Q: What does r2SCAN give for cubic BaBiScHfO6 (#216)?
A: The magnetic moment is 0.00 μB/formula unit.

Q: What does r2SCAN give for rhombohedral Cs2OsO4F2 (#146)?
A: The magnetic moment is 0.00 μB/formula unit.

Q: What does TPSS give for rhombohedral SrTi3O6 (#155) (remark: another spin order may be lower)?
A: The magnetic moment is 2.00 μB/formula unit.

Q: What does r2SCAN give for cubic Na2LiCrH6 (#225)?
A: The magnetic moment is 0.00 μB/formula unit.